Calculations on CaFe3O6 [C2/m] with r2SCAN+U yield a largest atomic magnetic moment of 3.94 Bohr magnetons, a magnetisation μ0M of 0.37 T and a ferromagnetic stabilization energy relative to the lowest competing magnetic order of -4 meV per magnetic atom.
Calculations on intermetallic LuMn₆Al₆ [Imm2] with r²SCAN yield a largest atomic magnetic moment of 3.08 Bohr magnetons, a magnetisation μ0M of 0.00 T, a magnitude of the spin polarisation P at the Fermi energy of 0.0 % and a ferromagnetic stabilization energy relative to the lowest competing magnetic order of -160 meV per magnetic atom.